Calculated properties

When SOI2 (space group P21/m) is calculated with HSEsol, the calculated minimum vertical band gap is 1.780 eV. When α-cristobalite GeO2 is calculated with evGW0@r2SCAN, the calculated minimum vertical band gap is 6.796 eV. Experimentally, GeO2 (rutile, P42/mnm) has a band gap of 4.6 eV. When CdBeSe2 (space group P-4m2) is calculated with HSE06 hybrid DFT, the calculated minimum vertical band gap is 2.513 eV. When RbSc2Cl7 (space group Cmmm) (+3% biaxial strain in the (001) plane) is calculated with AM05, the calculated minimum vertical band gap is 2.438 eV.